| Crystal | Functional | Remark | Lattice thermal conductivity at 300 K [W m⁻¹ K⁻¹] |
|---|---|---|---|
| amorphous Fe80P20 | r2SCAN | a learned potential made the glass; this method failed its lab check | 0.87 |
| Fe₇₁Ta₈B₂₁ amorphous alloy | r2SCAN | a learned potential made the glass; this method failed its lab check | 0.69 |
| Fe₆₆Si₂₀B₁₄ amorphous alloy | r2SCAN | a learned potential made the glass; this method failed its lab check | 0.89 |
| Co₄₉Fe₂₅B₂₆ amorphous alloy | r2SCAN | a learned potential made the glass; this method failed its lab check | 0.92 |
| Fe₅₂Co₃₄B₁₄ amorphous alloy | r2SCAN | a learned potential made the glass; this method failed its lab check | 0.98 |
| Fe₆₄Hf₉B₂₇ amorphous alloy | r2SCAN | a learned potential made the glass; this method failed its lab check | 0.67 |